Computed values

Within r2SCAN meta-GGA, Pd8In intermetallic in I4/mmm, tetragonal is found to have a unit-cell volume (18 atoms) of 276.4 Å³ and a volume per atom of 15.35 Å³.
Ge3C in P3m1, trigonal was studied in PET-MAD-S 1.6 (machine-learned potential), where its unit-cell volume (Z = 1) equals 68.11 Å³.
Within r2SCAN meta-GGA, the barium zinc germanide BaZnGe in P63/mmc, hexagonal is found to have a unit-cell volume of 165.8 Å³ and a number of atoms in the cell of 6.
Within HSE06 hybrid DFT, ZrRhAl5 in P4/mmm is found to have a unit-cell volume of 117.5 Å³, a number of formula units Z of 1 and a volume per atom of 16.78 Å³.
the gadolinium titanium silicide GdTiSi in P4/nmm, tetragonal was studied in r2SCAN+rVV10, where its unit-cell volume equals 124.9 Å³, its number of atoms in the cell equals 6 and its volume per atom equals 20.82 Å³.
Within r2SCAN+rVV10, C10H20I8S4 in P-1, triclinic is found to have a unit-cell volume (42 atoms) of 678.3 Å³ and a volume per atom of 16.15 Å³.
Within r2SCAN+rVV10, Cs2Bi3 in Fmmm is found to have a unit-cell volume (Z = 8) of 1851 Å³.
Within RPBE, rocksalt indium mononitride is found to have a unit-cell volume (Z = 4) of 108.4 Å³ and a volume per atom of 13.55 Å³.
the hafnium titanium nickel phosphide HfTiNi2P2 in Pmn21, orthorhombic was studied in r2SCAN meta-GGA, where its unit-cell volume equals 156.5 Å³, its number of formula units Z equals 2 and its volume per atom equals 13.04 Å³.
the tantalum molybdenum selenide TaMo3Se8 in P-6m2, hexagonal was studied in rev-vdW-DF2, where its unit-cell volume equals 250.6 Å³ and its number of formula units Z equals 1.
CaSc4Se4I2 in P-3m1, trigonal was studied in r2SCAN+rVV10, where its unit-cell volume (11 atoms) equals 268.3 Å³.
the lanthanum niobium silicide LaNbSi in P4/nmm, tetragonal was studied in GGA-PBEsol, where its unit-cell volume equals 133.1 Å³, its number of formula units Z equals 2 and its volume per atom equals 22.19 Å³.
Within optB88-vdW, the strontium copper silicide SrCu3Si2 in P6/mmm, hexagonal is found to have a unit-cell volume of 99.57 Å³, a number of atoms in the cell of 6 and a volume per atom of 16.59 Å³.
the indium aluminum selenide InAl2Se3 in C2/m, monoclinic was studied in rev-vdW-DF2, where its unit-cell volume equals 642.1 Å³ and its number of atoms in the cell equals 24.
skutterudite CeFe4P12 was studied in revTPSS, where its unit-cell volume (Z = 2) equals 458.7 Å³.
the barium strontium magnesium phosphide Ba3SrMg2P4 in Cm, monoclinic was studied in r2SCAN meta-GGA, where its unit-cell volume equals 594.4 Å³ and its number of formula units Z equals 2.
TiSiCSn in P3m1, trigonal was studied in r2SCAN meta-GGA (remark: doubtful), where its unit-cell volume (Z = 2) equals 145.2 Å³ and its volume per atom equals 18.15 Å³.
La2ScAg3 in P4/mmm was studied in r2SCAN meta-GGA, where its unit-cell volume (6 atoms) equals 148.9 Å³.
Within r2SCAN meta-GGA, the calcium ruthenium oxide Ca4RuO6 in R-3c, rhombohedral is found to have a unit-cell volume (hexagonal axes) of 838.2 Å³ and a number of atoms in the cell of 66.
the yttrium silver aluminum oxide Y24AgAl7O48 in Cm, monoclinic was studied in r2SCAN meta-GGA, where its unit-cell volume (Z = 2) equals 2104 Å³.
SiGe2N4 in P21/m was studied in PET-OMat-S (machine-learned potential), where its unit-cell volume (Z = 2) equals 167.6 Å³.
WSeTe in Pm, monoclinic was studied in DFT-LDA, where its unit-cell volume (12 atoms) equals 267.5 Å³.
the niobium tungsten carbide Nb2WC2 in R3m, rhombohedral was studied in HSE06 hybrid DFT, where its unit-cell volume (hexagonal axes, Z = 3) equals 183.6 Å³ and its volume per atom equals 12.24 Å³.
the barium yttrium bismuth sulfide Ba2Y2Bi2S in I4/mmm, tetragonal was studied in GGA-PBEsol, where its unit-cell volume (14 atoms) equals 470.9 Å³ and its volume per atom equals 33.63 Å³.